Simulation summary

Q: What does r2SCAN with HSE06 band edges give for O-site Cl (ClO) in monoclinic InTa(PO$_{4}$)$_{2}$(SO$_{4}$) (Cc, monoclinic) (under growth conditions most conducive to the defect, on the 4a site at (0.44, 0.45, 0.36))?
A: The energy of defect formation with the Fermi level at the gap centre is 1.32 eV.

Q: What does r2SCAN give for tetragonal Sr$_{2}$Mg$_{4}$InGe$_{3}$ (strontium magnesium indium germanide) (P$\bar{4}$m2, tetragonal)?
A: The mean net atomic charge of Sr from Bader analysis is 1.36 e, the mean net atomic charge of Mg from Bader analysis is 1.47 e, the mean net atomic charge of In from Bader analysis is -1.28 e and the mean net atomic charge of Ge from Bader analysis is -2.44 e.

Task: estimate the r2SCAN result for Zr3Mn2Pd (P4/mmm).
Answer: R(450 nm) 45 %, R(550 nm) 54 %, R(633 nm) 55 % and R(650 nm) 55 %

Task: estimate the r2SCAN result for orthorhombic intermetallic Co$_{5}$Ga$_{3}$ (Cmmm, orthorhombic) (remark: without LO-TO splitting).
Answer: highest Γ-point phonon frequency 287 cm-1